Simulation summary

r2SCAN meta-GGA run on cubic Li2CdPb [Fm-3m] finished: unit cell volume = 314.3 Å³, number of formula units Z = 4
DFT (PBEsol) run on tetragonal WRh4 [I4/m] finished: conventional cell volume = 139.7 Å³, number of formula units Z = 2, volume per atom = 13.97 Å³
optB86b-vdW run on rock-salt ThC [Fm-3m] finished: conventional cell volume (Z = 4) = 151.4 Å³
DFT (PBE) run on AlPtCu2 [P2/m] finished: volume of the unit cell = 54.25 Å³, number of formula units Z = 1, volume per atom = 13.56 Å³
PBE0 run on NaPbLuF6 [P3] finished: unit cell volume (9 atoms) = 120.1 Å³
r2SCAN meta-GGA run on hexagonal GaAl5 [P-6m2] finished: volume of the conventional unit cell (6 atoms) = 97.40 Å³
DFT (PBEsol) run on rhombohedral ZnO [R3m] finished: cell volume V (hexagonal axes) = 213.4 Å³, number of atoms in the cell = 18
r2SCAN meta-GGA run on orthorhombic MnIrB [Pmc2_1] finished: unit cell volume (42 atoms) = 483.4 Å³
HSE06 hybrid DFT run on tetragonal Ag2ScInS4 [I-4] finished: conventional cell volume = 394.4 Å³, number of formula units Z = 2
r2SCAN meta-GGA run on orthorhombic Ta6MoW4Ni [Imm2] finished: cell volume = 394.3 Å³, number of atoms in the cell = 24, volume per atom = 16.43 Å³
r2SCAN meta-GGA run on cubic MgTi3N [Pm-3m] finished: unit cell volume = 72.95 Å³, number of atoms in the cell = 5
r2SCAN+U run on monoclinic ScMoO2 [C2/c] finished: cell volume V = 223.7 Å³, number of atoms in the cell = 16